Calculated properties

- C8H16CuIN2 (C2221): r2SCAN+rVV10 theoretical band gap E_g 3.0 eV
- nickel hafnium oxide (NiHfO3) (R3c): r2SCAN+U theoretical band gap E_g 4.0 eV